formula, symmetry, method, result
Ir4Al, I4/m, r²SCAN, D(EF) 0.83 per eV per atom
MgFeSiO4, Pnma, r2SCAN+U, Si–O nearest-neighbor distance 1.61 Å; Mg–O nearest-neighbor distance 2.06 Å; Fe–O nearest-neighbor distance 2.07 Å
Sr2NiSn6, P-3m1, r²SCAN, shear modulus 21.5 GPa; elastic modulus 55.0 GPa; Poisson's ratio (μ) 0.28; mass density 6.60 g/cm³; bulk modulus 41.3 GPa; elastic anisotropy index Aᵁ 0.16
LiGaAs4, F222, r2SCAN+rVV10, formation energy per atom -0.31 eV per atom
CaRe2O8, P-3m1, PET-OMat-S+D3(BJ) (machine-learned potential), minimum optical phonon frequency ω_min at the Γ point (imaginary modes negative) 68.71 cm-1
TaNi4Al5, P4/mmm, r²SCAN, lattice parameter along the a axis 2.865 Å; lattice parameter c 15.41 Å; mass density 7.228 g/cm³; average nearest-neighbour interatomic distance 2.510 Å; shortest Ni–neighbor distance in the first coordination shell 2.465 Å; longest Ni–X distance (X = first-shell neighbor) 2.480 Å
Ca4Te3O, Pm-3m, r²SCAN, hole conductivity effective mass (directional harmonic mean) 0.689 mₑ
InB4P5, Imm2, GGA-PBEsol, mean atomic volume 13.6 A^3/atom
K3Pu2ZrS6, C2/m, r2SCAN+rVV10, mean atomic volume 25.3 A^3/atom
Fe21O23, P1, r2SCAN+U, energy above the convex hull 42 meV per atom; mass density 5.56 g/cm³
PdPtAu6, P4/mmm, r²SCAN, CIE 1976 lightness 78; colour parameter a* 6; b* value 0.00; C* 6
BaNi2In, R-3m, r²SCAN, average Bader volume of Ba 30.0 Å3; average Bader volume of Ni 19.0 Å3; average Bader volume of In 25.1 Å3